At the r2SCAN meta-GGA level, Mo2Pd3Pt2 [C2/m] shows a minimum Mo–Mo interatomic distance of 2.68 Å, a NN Pd–Pt separation of 2.71 Å and a minimum Pd–Pd interatomic distance of 2.75 Å.
According to r2SCAN with HSE06 band edges, a chlorine-for-sulfur substitution (Cl_S) in MgNa₆S₄ [P6₃mc, no. 186] (6c site at fractional coordinates (0.19, 0.81, 0.6), growth optimized for forming this defect) has a defect formation energy ΔH_D,q (q = +1, E_F = E_V) of -2.09 eV and a defect formation energy ΔH_D,q (q = 0, E_F = E_V) of 1.40 eV.
According to Boltzmann equation in r2SCAN+U+rVV10, molybdenum oxide trifluoride [Imm2, no. 44] (temperature: 300) has a frequency-normalised mean phonon broadening at 300 K in r2SCAN+U with van der Waals interactions of 3.4 % and an off-diagonal share of the phonon thermal conductivity at 300 K in an r2SCAN+U BTE calculation of 4.95 %.
At the PET-MAD-S 1.6 (machine-learned potential) level, PbS₃Sn₂ (112̄0) [P3̄m1, no. 164] (6.1 Å thin film) shows a surface energy σ of 0.51 J/m^2.
At the r2SCAN meta-GGA level, 15R-ZnS [R3m] shows a one-dimensional rms displacement of Zn atoms at 0 K of 0.047 Å and a one-dimensional rms displacement of S atoms at 0 K of 0.049 Å.
According to r2SCAN with spin–orbit coupling, BaMoN₂O [C222₁, no. 20] (remark: The undoped crystal's own electrons and holes change the coefficient by 10 μV/K or more up to 10¹⁸ per cm³ at 900 K, and the second set's often at heavier doping and lower temperature too. Those values hang on the gap, and on giving electrons and holes the same relaxation time. r2SCAN usually makes a gap too narrow. HSE06 gives these bands a gap of 1.85 eV) has an intrinsic a-axis conductivity per unit relaxation time (σ_a/τ) at T = 600 K of 3.8e-05 ×10¹⁸ per Ω m s, an intrinsic a-axis conductivity per unit relaxation time (σ_a/τ) at T = 900 K of 0.0038 ×10¹⁸ per Ω m s, an undoped electrical conductivity over relaxation time along the b axis at 600 K of 0.00010 ×10¹⁸ per Ω m s, an undoped electrical conductivity over relaxation time along the b axis at 900 K of 0.0096 ×10¹⁸ per Ω m s, an intrinsic c-axis conductivity per unit relaxation time (σ_c/τ) at T = 600 K of 2.3e-05 ×10¹⁸ per Ω m s and an intrinsic c-axis conductivity per unit relaxation time (σ_c/τ) at T = 900 K of 0.0022 ×10¹⁸ per Ω m s.
According to r2SCAN+rVV10, potassium amidozincate [P1̄, no. 2] has a cell volume per atom of 10.8 Å³ per atom.
At the r2SCAN meta-GGA level, Ba₂InO₆Ti [Fm3̄m, no. 225] shows a magnetization M of 0.10 μB/atom.
At the HSE06 hybrid DFT level, KCuSbCl6 [P1] shows a theoretical energy band gap of 2.40 eV.
According to r2SCAN meta-GGA, V4PdZn [P4/mmm] (on the lattice of V4NiZn) has an average nearest-neighbor distance of 2.510 Å and an average distance from the Pd site to its 12 nearest neighbors of 2.627 Å.
At the r2SCAN+U level, Mg2VO3 [Immm] shows a vibrational contribution to the free energy at 50 K of 71 meV per atom, a vibrational contribution to the free energy at 100 K of 71 meV per atom, a vibrational contribution to the free energy at 200 K of 66 meV per atom, a vibrational contribution to the free energy at 298 K of 54 meV per atom, a vibrational contribution to the free energy at 600 K of -17 meV per atom and a vibrational contribution to the free energy at 1000 K of -166 meV per atom.
According to r2SCAN+rVV10, Bi₂S₄Sn [R3̄m, no. 166] has an electron effective mass m_n* (density of states) of 0.54 m_e, an electron effective density of states (Nc) at 300 K of 1e+19 cm⁻³, an energy separation between the two lowest conduction bands of 0.92 eV, a hole effective mass of 0.56 m_e, a valence band DOS mass of 1.9 m_e and a hole effective density of states (Nv) at 300 K of 6.5e+19 cm⁻³.
At the r2SCAN+rVV10, with independent particles level, SbTe₃Th₄ [P4/mmm, no. 123] shows an extinction coefficient k of the film at 248 nm of 2.43 and a film n at 248 nm of 2.49.
At the r2SCAN with spin–orbit coupling level, negative charge carriers (e⁻) in AlCY [Cmcm, no. 63] (remark: The undoped crystal's own electrons and holes change the coefficient by 10 μV/K or more up to 10²¹ per cm³ at 300 K, up to 10²¹ at 600 K and up to 10²¹ at 900 K, and the second set's often at heavier doping and lower temperature too. Those values hang on the overlap, and on giving electrons and holes the same relaxation time. r2SCAN can close a real gap. HSE06 gives these bands no gap) shows a Seebeck coefficient (1e+18 cm⁻³ doping, 900 K) of -17 μV K⁻¹, a Seebeck coefficient (1e+19 cm⁻³ doping, 900 K) of -17 μV K⁻¹, a Seebeck coefficient (1e+20 cm⁻³ doping, 900 K) of -18 μV K⁻¹ and a Seebeck coefficient (1e+21 cm⁻³ doping, 900 K) of -18 μV K⁻¹.
At the r2SCAN meta-GGA level, Ag₈Al₄La [I4/mmm, no. 139] shows a density of states at the Fermi level of 0.36 per eV per atom.
According to r2SCAN+rVV10, ordered Ba₂AsI₀.₅Br₀.₅ [P2/m, no. 10] has an electric field gradient V_zz at I of -2.75 ×10²¹ V/m², a (V_xx − V_yy)/V_zz at the I site of 0.31, an unsigned quadrupole coupling constant (QCC) of I of 45.8 MHz, a max. NQR freq. (I) of 13.5 MHz, an electric field gradient V_zz at Br of -0.85 ×10²¹ V/m² and a (V_xx − V_yy)/V_zz at the Br site of 0.58.
According to r2SCAN meta-GGA, F₆NbSr [R3̄m, no. 166] has a formation energy from the elements of -3.62 eV/atom.
According to r2SCAN with HSE06 band edges, a tin-for-indium substitution (Sn_In) in ordered In₀.₂₅Al₀.₇₅N [Cm, no. 8] (assuming phase equilibrium with the bulk decomposition products) (remark: further charges may be stable) has a defect formation energy ΔH_D,q (q = +1, E_F = E_V) of -1.87 eV.
At the r2SCAN meta-GGA level, amorphous HfAlOx (Hf:Al = 78:22) (remark: a learned potential made the glass) shows a zero-frequency dielectric constant of 17.443.
At the r2SCAN meta-GGA level, Pd₃Ti [P6₃/mmc, no. 194] shows a plasma frequency of 2.81 eV, a v_F,rms of 2.84 ×10⁵ m/s, a product of resistivity and mean free path of 24.7 ×10⁻¹⁶ Ω m², a minimum plasma frequency of 2.69 eV, a plasma frequency along the direction where it is highest of 3.04 eV and a resistivity–mean free path product along the best axis of 15.7 ×10⁻¹⁶ Ω m².
At the r2SCAN+U level, Mn₂Nd₂O₇ [P2₁, no. 4] (remark: 4f moments left out; the magnetic order is undecided) shows a maximum local magnetic moment of 2.58 μB, a magnetic polarization J of 0.54 T and a ferromagnetic stabilization energy relative to the lowest competing magnetic order of 1 meV per magnetic atom.
At the r2SCAN meta-GGA level, As₅La₈S₃ [R3̄m, no. 166] shows a cell volume per atom of 28.2 Å³ per atom.
At the HSE06 with r2SCAN's spin-orbit shift level, a vertical SnS/BiI₃ heterostructure of monolayers shows a theoretical bandgap of BiI₃ of 2.16 eV and a theoretical bandgap of SnS of 2.13 eV.
At the r2SCAN meta-GGA level, the (010) surface of Ta3W [Immm] shows a surface energy σ of 2.82 J/m^2.